First-principles data

When GaZn2SbO6 in R3, #146 is calculated with r2SCAN meta-GGA, the Kurtz–Perry effective second-harmonic generation coefficient d_KP is 1.28 pm/V, the largest nonlinear optical coefficient d with fundamental and second harmonic polarised in the same direction is 1.85 pm/V and the Miller's delta is 0.037 pm/V.

We ran r2SCAN meta-GGA on VCuAg2Te4 in P-42m, #111 and found that its Kurtz–Perry effective second-harmonic generation coefficient d_KP is 7.36 pm/V, its largest nonlinear optical coefficient d with fundamental and second harmonic polarised in the same direction is 10.1 pm/V and its Miller's delta is 0.014 pm/V.

We ran r2SCAN meta-GGA on MgCaBaP2 in Cmc21, #36 and found that its Kurtz–Perry effective second-harmonic generation coefficient d_KP is 15.4 pm/V, its largest nonlinear optical coefficient d with fundamental and second harmonic polarised in the same direction is 34.5 pm/V and its Miller's delta is 0.056 pm/V.

When WMg2CaO6 in R3, #146 is calculated with r2SCAN meta-GGA, the Kurtz–Perry effective second-harmonic generation coefficient d_KP is 2.60 pm/V, the largest nonlinear optical coefficient d with fundamental and second harmonic polarised in the same direction is 3.37 pm/V and the Miller's delta is 0.115 pm/V.

We ran r2SCAN meta-GGA on TiAuIn in F-43m and found that its Kurtz–Perry effective second-harmonic generation coefficient d_KP is 9.25 pm/V, its largest nonlinear optical coefficient d with fundamental and second harmonic polarised in the same direction is 12.6 pm/V, its refractive index n is 4.973 and its Miller's delta is 0.001 pm/V.

We ran r2SCAN meta-GGA on C12H18BaN8O10 in C2, #5 and found that its Kurtz–Perry effective second-harmonic generation coefficient d_KP is 0.38 pm/V, its largest nonlinear optical coefficient d with fundamental and second harmonic polarised in the same direction is 0.60 pm/V and its Miller's delta is 0.086 pm/V.

We ran r2SCAN meta-GGA on Sc2Ba2O5 in Ima2, #46 and found that its Kurtz–Perry effective second-harmonic generation coefficient d_KP is 2.03 pm/V, its largest nonlinear optical coefficient d with fundamental and second harmonic polarised in the same direction is 3.05 pm/V and its Miller's delta is 0.077 pm/V.

When AlGaN2 in P3m1, #156 is calculated with r2SCAN meta-GGA, the Kurtz–Perry effective second-harmonic generation coefficient d_KP is 1.21 pm/V, the largest nonlinear optical coefficient d with fundamental and second harmonic polarised in the same direction is 1.78 pm/V and the Miller's delta is 0.023 pm/V.

We ran r2SCAN meta-GGA on Ti2CaF10 in C2, #5 and found that its Kurtz–Perry effective second-harmonic generation coefficient d_KP is 0.14 pm/V, its largest nonlinear optical coefficient d with fundamental and second harmonic polarised in the same direction is 0.21 pm/V and its Miller's delta is 0.083 pm/V.

When Ba2InAsS5 in Cmc21 is calculated with r2SCAN meta-GGA, the Kurtz–Perry effective second-harmonic generation coefficient d_KP is 6.57 pm/V, the largest nonlinear optical coefficient d with fundamental and second harmonic polarised in the same direction is 10.0 pm/V and the Miller's delta is 0.038 pm/V.

When SnRbIO6 in P6322, #182 is calculated with r2SCAN meta-GGA, the Kurtz–Perry effective second-harmonic generation coefficient d_KP is 0.00 pm/V and the largest nonlinear optical coefficient d with fundamental and second harmonic polarised in the same direction is 0.00 pm/V.

We ran r2SCAN meta-GGA on Si2Se3S in Cm, #8 and found that its Kurtz–Perry effective second-harmonic generation coefficient d_KP is 0.96 pm/V, its largest nonlinear optical coefficient d with fundamental and second harmonic polarised in the same direction is 2.25 pm/V and its Miller's delta is 0.021 pm/V.